At the rVV10 level, As substituting for Se in BSeS (P-1) (1 in 12) shows a substitutional energy of 0.91 eV.
According to r2SCAN meta-GGA, tetragonal intermetallic PtCu6Ag (P4/mmm) has a real part of the dielectric function at 633 nm of -13 and an absorptive part ε2 of the complex permittivity for 633 nm light of 14.
At the r2SCAN meta-GGA level, tetragonal Ta2Ge (tantalum germanide) (I4/mcm) shows a ΔSC of 0.51 meV, a relative width of the superconducting gap distribution of 68 %, a superconducting London penetration depth of 68 nm, a coherence length in the superconducting state of 97 nm, a phonon-enhanced Sommerfeld coefficient of 6.9 mJ/(K² mol of formula units) and a N_↑(EF) + N_↓(EF) of 0.58 per eV per atom.
At the r²SCAN+rVV10 level, GaP(111)B [F-43m] covered by Sr3GaN3(0001) [P6_3/m] shows a separation work of 1.41 J m-2, a shortest film–substrate distance of 1.87 Å and an interface dipole Δ of -1.70 eV.
According to r2SCAN meta-GGA, the (101) orthorhombic intermetallic Y6Ru2In surface (Immm) (top layer half a plane of In, then Ru) has a displacement of surface indium atoms away from the middle of the slab of -0.34 Å.
At the r2SCAN meta-GGA level, tetragonal intermetallic RhPd6Pt (P4/mmm) shows a hyperbolic bandwidth of 0.00 eV and a mean imaginary part of the interband dielectric function from 800 to 2500 nm of 54.
At the HSE06 hybrid DFT level, a (103)-oriented surface of tetragonal Ba4Bi2O (barium bismuth oxide) (I4/mmm) (top layer half a plane of Ba, then Bi, from the bulk band edges) shows a CBM depth below vacuum of 0.99 eV.
At the HSEsol level, trigonal GaAl4BAs6 (P3m1) shows a calculated minimum direct band gap of 0.928 eV.
At the r2SCAN meta-GGA level, orthorhombic YAuS2 (yttrium gold sulfide) (Pnma) shows an electron effective mass along c of 0.75 m_0, an effective mass of electrons along the crystallographic b axis of 0.78 m_0 and a conduction-band effective mass along a of 1.2 m_0.
According to r2SCAN meta-GGA, SrThF6 (Fm-3m) has a mean net atomic charge of Sr from Bader analysis of 1.76 e, a mean net atomic charge of Th from Bader analysis of 3.02 e and a mean net atomic charge of F from Bader analysis of -0.80 e.
At the r2SCAN meta-GGA level, Sc5PtAu2 (Pbam) shows a DOS at the Fermi level of 0.76 per eV per atom.
At the HSE06 hybrid DFT level, orthorhombic RbKMgH4 (rubidium potassium magnesium hydride) (Cmcm) shows a calculated smallest valence-to-conduction band separation at the same k-point of 4.71 eV and a calculated electronic band gap Eg with SOC included of 4.38 eV.
According to r2SCAN meta-GGA, the (0001) hexagonal Ti5Si3C surface (P6_3/mcm) (top layer Ti2C, then Ti3Si3) has a work function of 2.67 eV.
According to r2SCAN meta-GGA, rhombohedral AgGaO2 (silver gallium oxide) (R3m) (remark: has imaginary modes) has a wavenumber of the most imaginary phonon mode of -54 cm-1, a phonon cut-off frequency ν_max of 654 cm-1 and a highest Γ-point LO phonon wavenumber of 654 cm-1.
At the r²SCAN+rVV10 level, monoclinic C12H14CoN4O6S2 (P2_1/c) shows a nitrogen 2p occupation number per atom of 3.0, a mean energy of the filled nitrogen 2p states measured from the valence band edge of -5.58 eV, a hydrogen 1s occupation number per atom of 0.5, a mean energy of the filled hydrogen 1s states measured from the valence band edge of -7.59 eV, a sulfur 3p occupation number per atom of 4.3 and a mean energy of the filled sulfur 3p states measured from the valence band edge of -2.73 eV.
At the Boltzmann equation in the hybrid HSE06 level, monoclinic Cu2ZnSiTe2S2 (C2) (temperature: 300) shows a mean phonon thermal conductivity at 300 K from Boltzmann transport with the HSE06 hybrid functional of 4.82 W m-1 K-1, a HSE06 Boltzmann-transport lattice thermal conductivity κl along the poorest-conducting direction at 300 K of 4.61 W m-1 K-1, a max/min LTC anisotropy at 300 K (DFT-HSE06 + BTE) of 1.09, a HSE06-BTE average phonon linewidth normalized by frequency at 300 K of 2.59 % and a ratio of coherences' conductivity κC to total lattice thermal conductivity at 300 K (Boltzmann equation, HSE06) of 1.70 %.